- AgCuIn4 in P4/mmm, #123: PET-OMat-S (machine-learned potential) unit cell volume 140.2 Å³, number of formula units Z 1
- Pd3CuZn2 in P4/mmm, #123: r2SCAN volume of the conventional unit cell 81.90 Å³, number of formula units Z 1